DFT results

Q: What does r2SCAN meta-GGA give for AcMgFe₇Sc₁₅S₃₂ [R3m]?
A: The unit cell volume (hexagonal axes, 168 atoms) is 3567 Å³ and the volume per atom is 21.23 Å³.

Task: estimate the DFT (PBE) result for K₂YTe₂F [Cmmm].
Answer: unit cell volume (Z = 2) 383.5 Å³

Q: What does DFT (PBEsol) give for niobium iron antimonide half-Heusler?
A: The unit cell volume is 204.2 Å³ and the number of atoms in the cell is 12.

Q: What does HSE06 hybrid DFT give for AcHCl₂ [P6₃/mmc]?
A: The unit cell volume is 226.4 Å³ and the number of atoms in the cell is 8.